Calculated properties

crystal  space group  system  method  remark  result
NbRhPtZn  I-4m2  -  r²SCAN  -  modulus of rigidity 78.2 GPa; Young modulus 211 GPa; Poisson coefficient 0.35; ρ 12.7 g/cc; incompressibility K 228 GPa; elastic anisotropy (universal index) 1.8
NbZr2Hf2N5  #5  W dopant on a Zr site (W_Zr) (site 1 of 2), 1 in 6  r2SCAN+SOC  doubtful: it includes the strain energy of another functional's geometry  ΔE_sub 3.83 eV
VSnGaO5  #2  -  r2SCAN+U  -  formation enthalpy -2.16 eV atom⁻¹
Al2Mg5  #72  -  r²SCAN  -  bulk modulus B0 48 GPa
Ga2Zn2Au7  #12  -  r²SCAN  -  bulk resistivity times mean free path along the axis where the product is largest 18.5 ×10⁻¹⁶ Ω m²
Al4CuCo2Ru  #139  (100)-oriented surface, 7.9 Å film  r²SCAN  -  vacuum work function 4.91 eV
Zn4TeSe3  #215  missing Se atom (v_Se)  r2SCAN+rVV10 with HSE06 band edges  -  (2+/0) CTL above the VBM 1.02 eV; (2+/0) CTL below the CBM 1.11 eV; (0/2-) CTL above the VBM 1.72 eV; (0/2-) CTL below the CBM 0.40 eV
PtTi3N  #140  -  r²SCAN  -  abs. cross section per particle volume (small sphere in water, 400–700 nm) 13 μm²/μm³; abs. cross section per particle volume (small sphere in water, 700–1350 nm) 4.4 μm²/μm³
SnTi2Ba3O9  #164  neutral missing O atom (v_O) (next to 1 Sn and 1 Ti), 30-atom cell  PBEsol+U  -  calculated maximum gap around the Fermi energy 1.743 eV; calculated energy gap between occupied and unoccupied states 1.743 eV
Ta3Pt4Cu  Pmmm  -  PBEsol  -  bulk modulus B0 259 GPa
Fm-3m Au(100) on I-42m Cu2CdSnS4(001)  -  -  r2SCAN+rVV10  this method failed a lab check: work of separation  interface separation energy 0.97 J/m^2
monoclinic ScAl3N4(010) [wurtzite (11-20)]/orthorhombic InGaN2(010) [wurtzite (10-10)] interface  -  -  r2SCAN+rVV10 with HSE06 band edges  -  barrier height for holes going from ScAl3N4 to InGaN2 -0.67 eV; barrier height for electrons going from InGaN2 to ScAl3N4 2.77 eV
c-BN(100)/orthorhombic CoAsS(010) interface  -  -  r2SCAN+rVV10 with HSE06 band edges  -  barrier height for holes going from BN to CoAsS -0.34 eV; barrier height for electrons going from CoAsS to BN 3.66 eV
tetragonal InLiO2  -  -  MS2  -  me* 0.29 mₑ
PdW  #129  -  SCAN  -  density of states within about 0.2 eV of the Fermi energy 0.993 states/eV per atom; Fermi velocity averaged over the Fermi surface 2.943 10⁵ m/s
quadruple perovskite Mn4Cu3TmO12  -  -  r2SCAN+U  -  D(EF) 0.14 per eV per atom
K3AuS2  R-3c  -  r2SCAN+rVV10 shifted to the HSE06 gap  -  ordinary index no at 589 nm (E ⊥ c) 1.86; index of refraction for c-polarized light (589 nm) 2.23
BaS3  #18  -  r2SCAN+rVV10  -  elastic constant C44 16.3 GPa; elastic constant C55 17.8 GPa; elastic constant C66 20.3 GPa
Cu3Sr2O5  #65  -  r²SCAN  -  S11 at 0 K 4.92 1/TPa; S22 at 0 K 4.78 1/TPa; S33 at 0 K 7.88 1/TPa; S12 at 0 K -2.29 1/TPa; S13 at 0 K -0.61 1/TPa; S23 at 0 K -0.91 1/TPa
HfO2  #29  Ag interstitial (Ag_i), in the growth that favours it most  r2SCAN with HSE06 band edges  further charges may be stable  E_form (EF at midgap) 6.09 eV
OsRuYb2O6  #12  -  r²SCAN  -  Yb-site μ_spin magnitude (incl. SOC) 0.46 μB; Ru-site μ_spin magnitude (incl. SOC) 0.49 μB; Os-site μ_spin magnitude (incl. SOC) 0.93 μB; net spin magnetic moment including spin–orbit interaction 3.61 μB per formula unit
Ti2Ru4Ga3  P-3m1  -  r²SCAN  -  formation enthalpy -0.60 eV atom⁻¹
TaSnO3  #5  +1.6% biaxial strain in the (100) plane  r²SCAN  -  cell length a 5.273 Å; length of lattice vector b 9.333 Å; unit cell dimension c 7.168 Å; ρ 6.763 g/cc; average distance from each atom to its closest neighbor 2.040 Å; shortest bond length from Ta to its first coordination sphere 1.936 Å
Cu2PbSiSe4  #152  -  r2SCANh  without LO-TO splitting  maximum zone-center phonon frequency (no LO-TO splitting) 425 cm-1